Simulation summary

When CrV2Se2S4 in Pc is calculated with r²SCAN+rVV10, the enthalpy of formation is -0.85 eV/atom. We ran DFT-r2SCAN on HfZrAgAu in P4mm and found that its enthalpy of formation is -0.36 eV/atom. When a random alloy of Mn0.5Cr1.5B in I4/mcm is calculated with DFT-r2SCAN, the enthalpy of formation is -0.22 eV/atom. When LaZnAl$_{2}$Ge in I4mm is calculated with DFT-r2SCAN, the enthalpy of formation is -0.51 eV/atom. When TiCoGa$_{2}$ in Cmcm is calculated with DFT-r2SCAN, the enthalpy of formation is -0.37 eV/atom. When La$_{6}$HfNbBi$_{10}$ in P-31m is calculated with DFT-r2SCAN, the enthalpy of formation is -0.90 eV/atom. When Cu$_{3}$RhO$_{6}$ in R3 is calculated with DFT-r2SCAN, the enthalpy of formation is -0.70 eV/atom. When RbAc2CuS4 in Cmcm is calculated with r²SCAN+rVV10, the enthalpy of formation is -1.93 eV/atom. We ran DFT-r2SCAN on Y$_{2}$PtAs$_{2}$ in P6$_{3}$/mmc and found that its enthalpy of formation is -1.54 eV/atom. When CaPt$_{6}$B$_{2}$ in P6/mmm is calculated with SevenNet-0 (machine-learned potential), the enthalpy of formation is -0.54 eV/atom. We ran DFT-r2SCAN on LaMgGeSi in I4$_{1}$/amd and found that its enthalpy of formation is -0.69 eV/atom. When TaV2Se6 in P-31m is calculated with r²SCAN+rVV10, the enthalpy of formation is -0.90 eV/atom. We ran DFT-r2SCAN on Cs$_{2}$SiO$_{2}$(OH)$_{2}$ in P-1 and found that its enthalpy of formation is -2.00 eV/atom. When AgMn(SO$_{4}$)$_{2}$ in C2/m is calculated with r²SCAN+U, the enthalpy of formation is -1.50 eV/atom. We ran DFT-r2SCAN on Mn$_{2}$CdZn in Fm-3m and found that its enthalpy of formation is 0.03 eV/atom. When SrReO$_{4}$ in Cmcm is calculated with DFT-HSE06, the enthalpy of formation is -2.10 eV/atom. When HfMoZr$_{2}$Si$_{4}$ in Pmmm is calculated with DFT-HSE06, the enthalpy of formation is -0.40 eV/atom. When Heusler Ni2NbGa in Fm-3m is calculated with PBE0, the enthalpy of formation is -0.40 eV/atom. We ran DFT-r2SCAN on FeInUS3 in Cmcm and found that its enthalpy of formation is -1.06 eV/atom. When KGeAsTe3 in P21/m is calculated with r²SCAN+rVV10, the enthalpy of formation is -0.36 eV/atom. When CuAlGeTe$_{4}$ in I-4 is calculated with r²SCANh, the enthalpy of formation is -0.31 eV/atom. When PtSbSe in P3m1 is calculated with DFT-r2SCAN, the enthalpy of formation is -0.39 eV/atom. When GaSiTe in R-3m is calculated with r²SCAN+rVV10, the enthalpy of formation is -0.25 eV/atom. When Cs$_{2}$AgCoI$_{5}$Cl in Cm is calculated with DFT-r2SCAN, the enthalpy of formation is -1.03 eV/atom.